Computed values

In2Al2AsSb3 (space group Fmm2), on the lattice of Ga2Al2AsSb3
functional: DFT (PBEsol)
calculated lowest direct band-gap energy E_dir: 0.918 eV

In2Ga2AsSb3 (space group Pm), Sb(Ga)^{0} (next to 4 Sb), 32-atom cell
functional: DFT (r2SCAN)
average nearest-neighbor outward relaxation at the defect site: 0.270 Å
largest host-atom relaxation distance: 0.272 Å

TaMnFeGe (space group F-43m)
functional: DFT (r2SCAN)
hull distance: 171 meV per atom
cohesive energy: 5.01 eV per atom
volumetric mass density: 11.95 g/cc
ΔE_f with SOC: -0.085 eV per atom

BaAgGaSn2 (space group I4mm)
functional: DFT (PBEsol)
minimum optical phonon frequency ω_min at the Γ point (imaginary modes negative): 60.30 cm-1
ρ_ph(300 K) in the ab plane: 15.33 micro-ohm cm
phonon-limited resistivity along the c axis at 300 K: 41.08 micro-ohm cm
total EPC strength λ: 0.427
electron MFP at 300 K: 8.890 nm

TiMnInC (space group P63mc)
functional: PBEsol+SOC
magnetic moment: 0.60 μ_B/atom

Zr4N5 (001) surface (space group C2/m), 6.8 Å film
functional: DFT (PBEsol)
work function Φ: 3.82 eV

GaAl2Sb3 (space group Cc), Ga on Al's site, site 4a at 0.0 0.42 1.0, in the growth that favours it most
functional: r2SCAN+rVV10 with HSE06 band edges
defect formation energy at mid-gap: -0.03 eV

CuAu8Al2 (space group P-1)
functional: DFT (r2SCAN)
plasma frequency: 5.64 eV
Fermi velocity v_F (rms): 8.93 ×10⁵ m/s
figure of merit ρ_0λ: 14.6 ×10⁻¹⁶ Ω m²
lowest free-carrier plasma energy: 5.27 eV
largest principal plasma frequency: 6.01 eV
ρλ along the most favorable axis: 13.2 ×10⁻¹⁶ Ω m²

RbRaF6 (space group Pm-3), +2% uniaxial strain along [001]
functional: DFT (PBEsol)
atomic volume: 17.4 Å³ per atom

Rb2Bi2(SeO3)3F2 (space group Cm)
functional: r2SCAN + spin-orbit coupling
E_g (r2SCAN+SOC): 3.10 eV

Ra3In2O5F2 (001) surface (space group I4/mmm)
functional: DFT (r2SCAN)
surface energy σ: 0.26 J/m²

Co2Ni6Cu2H5 (space group P-3m1)
functional: DFT (r2SCAN)
remark: the magnetic order is undecided
energy by which FM order is favored over the best competing order: -3 meV per magnetic atom